Calculated properties

formula  symmetry  case  functional  remark  result
CeHfF7  P2_1  -  r²SCAN+U  -  energy above hull 23 meV/atom; density 4.90 g/cm³
HoAu2  I4/mmm  -  r2SCAN meta-GGA  -  superconducting temperature at other mu star without 4f moments (0.10) 0.00 K; superconducting temperature at other mu star without 4f moments (0.16) 0.00 K
CrMnCo2  P4/mmm  -  r²SCAN+SOC  -  orbital moments (spins along c, Cr) -0.016 μB; orbital moments (spins along c, Co) 0.068 μB; orbital moments (spins along a, Cr) -0.006 μB; orbital moments (spins along a, Co) 0.064 μB
MoPt2Ge3  Pmc2_1  neutral point defect V_Ge (next to 2 Ge, 2 Mo and 4 Pt), pure-element reservoirs, 24-atom supercell  DFT (PBEsol)  -  defect formation energy 2.82 eV
Cu2GeS3  Cmc2_1  -  r2SCAN meta-GGA  -  mean on site force constant (Cu) 67 N/m; mean on site force constant (Ge) 216 N/m; mean on site force constant (S) 154 N/m
Al3BC3  P6_3cm  point defect Co_Al, Wyckoff site 6c, atomic coordinates 0.35, 0, 0.89  DD-RSH-CAM  -  transition level above valence band (0/-1) 0.42 eV; transition level below conduction band (0/-1) 2.49 eV
DyPdSn  Pnma  -  r2SCAN meta-GGA  -  colour CIELAB (L*) 72; colour CIELAB (a*) 4; colour CIELAB (b*) 6; colour CIELAB (C*) 8
Ta2RuCoNi4  Cmmm  -  SevenNet-l3i5 (machine-learned potential)  -  transverse speed of sound in a polycrystal 2.299 km/s; elastic Debye temperature 329.1 K
InGaP2S8  P222  -  r²SCAN+rVV10  -  electron density of states mass 6.8 m_e; effective density of conduction states at 300 K 4.4e+20 per cm³; distance to the next conduction band 0.14 eV; hole mass 1.7 m_e; hole density of states mass 1.6 m_e; effective density of valence states at 300 K 4.9e+19 per cm³
Fe2ScCl8  Cm  -  r²SCAN+U+rVV10  -  nearest neighbours (Fe–Cl) 2.14 Å; nearest neighbours (Sc–Cl) 2.41 Å
KCuThS3  Cmcm  -  r2SCAN meta-GGA  -  quadrupole coupling size (Cu) 5.30 MHz; highest NQR line (Cu) 2.68 MHz; field gradient Vzz (Th) 15.2 ×10²¹ V/m²; field gradient's asymmetry (Th) 0.85; quadrupole coupling size (Th) 1142 MHz; highest NQR line (Th) 309 MHz
Zn2MnTeO6  C2/c  at 300 K  r²SCAN+U  -  median free path (heat carriers) 100 nm; median speed (heat carriers) 2.9 km/s; median lifetime (heat carriers) 26 ps
La2Fe2CoPtB4  C222  +0.75% uniaxial strain along [001]  PET-MAD-S 1.6 (machine-learned potential)  -  volume 14.2 Å³/atom
Cu2Te2Se5  C2/m  -  r²SCAN+rVV10  -  interband ε2 (3 eV) 10; interband ε2 (5 eV) 5.5
BaTe2  I4/mcm  point defect V_Te, optimal growth conditions for forming the defect  r²SCAN+rVV10 with HSE06 band edges  -  formation energy with Fermi level in mid gap 0.91 eV
Ba2YCr3O8  P4/mmm  -  r²SCAN+U  -  resistivity times mean free path along worst axis 702 ×10⁻¹⁶ Ω m²; spin polarisation of current 43 %
ScIr2 contact on 4H-SiC(0001)  -  -  r2SCAN meta-GGA  -  interface energy 0.76 J/m²
Ca3Ge4  P6_3/m  point defect B_Ge, Wyckoff position 2d (2/3, 1/3, 0.25), most favorable growth conditions for the defect  r²SCAN with HSE06 band edges  -  formation energy with Fermi level in mid gap 1.35 eV
CeNF  P4/nmm  at 600 K  r2SCAN meta-GGA  -  frequency below which heat is carried in 100 nm grains (50%) 140 cm-1; frequency below which heat is carried in 100 nm grains (90%) 430 cm-1
Pd3Pt3In  P6_3/m  -  r2SCAN meta-GGA  -  mean Bader basin volume (Pd) 14.9 Å³; mean Bader basin volume (Pt) 17.5 Å³; mean Bader basin volume (In) 13.1 Å³
MgTiSiO5  Cc  300 K  r2SCAN meta-GGA  -  frequency below which heat is carried in 100 nm grains (50%) 103 cm-1; frequency below which heat is carried in 100 nm grains (90%) 339 cm-1
InBiO2(11-20) surface  R-3m  8.4-Å-thick slab  HSE06 hybrid DFT  -  density of states within about 0.2 eV of the Fermi level 0.221 states/eV per atom
ordered In0.25Al0.75N  Cm  point defect N_In  HSE06 hybrid DFT  -  transition level above valence band (0/-1) 2.03 eV; transition level below conduction band (0/-1) 1.47 eV
h-BN  -  (C_N + B_N) complex  HSE06 hybrid DFT  B_N–C_N(+3) may not be converged; B_N(+1) may not be converged  binding energy (positive if they attract) (B_N(+1) + C_N(+1) + h⁺ → B_N–C_N(+3)) 2.06 eV
NaMgH3  Pnma  -  HSE06 hybrid DFT  -  theoretical band gap 4.58 eV
Na2CuMgCl5  Cmc2_1  -  r2SCAN meta-GGA  -  nearest neighbours (Cu–Cl) 2.22 Å; nearest neighbours (Mg–Cl) 2.46 Å; nearest neighbours (Na–Cl) 2.78 Å
MgZn2WP4  I-42m  -  DFT (PBEsol)  without LO-TO splitting  top optical phonon 427 cm-1
Pb_Ge at the GaAs/Ge(110) heterointerface  -  sheet concentration of 1.46×10¹⁴ atoms/cm²  HSE06 hybrid DFT  -  segregation energy (from the interior of Ge) -0.09 eV; shift of the band offsets (GaAs less Ge) 0.05 eV
LiBO2  I-42d  temperature: 300  r2SCAN meta-GGA  -  lattice thermal conductivity along c at 300 K by the Boltzmann equation in r2SCAN 37.82 W/(m K)
MoCr  Pm-3m  -  r²SCAN+SOC  -  spin magnetisation 0.10 T
defect chalcopyrite ZnGa2Se4  I-4  electrons  r²SCAN+SOC  -  Seebeck coefficient at 900 K (doping 1e+18 per cm³) -426 μV/K; Seebeck coefficient at 900 K (doping 1e+19 per cm³) -238 μV/K; Seebeck coefficient at 900 K (doping 1e+20 per cm³) -116 μV/K
CaNiSi3(100) surface  I4mm  6.1-Å-thick slab  DFT (PBEsol)  -  density of states within about 0.2 eV of the Fermi level 0.516 states/eV per atom